Computed values

Formula & Symmetry & Theory & Result \\
\hline
C-type chromium metaphosphate & Cc, monoclinic & r2SCAN+U & elastic constant (C11) 147 GPa; elastic constant (C12) 40.0 GPa; elastic constant (C13) 20.9 GPa; elastic constant (C22) 127 GPa; elastic constant (C23) 35.4 GPa; elastic constant (C33) 108 GPa \\
MgH$_4$C$_4$O$_6$ & C2/c, monoclinic & r2SCAN & highest polar longitudinal frequency 3311 cm-1 \\